Computed values

[DFT (r2SCAN)] Zr6FeAl2–BeTe(110) interface: interface energy = 0.22 J/m²
[DFT (r2SCAN)] RuZn3 on GaN(0001): interface energy = 1.19 J/m²
[DFT (r2SCAN)] TiSi–Si(001) interface, with Ge segregation: interface energy = 1.54 J/m²
[DFT (r2SCAN)] Ba–c-BN(001) interface: interface energy = 3.18 J/m²
[DFT (r2SCAN)] Tl–Si(001) interface: interface energy = 0.921 J/m²
[DFT (r2SCAN)] TaSi2 on CdS(0001): interface energy = 1.37 J/m²
[DFT (r2SCAN)] ErSi on Si(110), with segregated As: interface energy = 0.79 J/m²
[DFT (r2SCAN)] Hf2Ni–Ge(111) interface: interface energy = -0.12 J/m²
[DFT (r2SCAN)] HfRu–GaSb(001) interface: interface energy = 1.28 J/m²
[DFT (r2SCAN)] TaRh3–InAs(110) interface: interface energy = 1.06 J/m²
[DFT (r2SCAN)] Be–AlAs(001) interface: interface energy = 1.67 J/m²
[DFT (r2SCAN)] Os–BeTe(110) interface: interface energy = 2.33 J/m²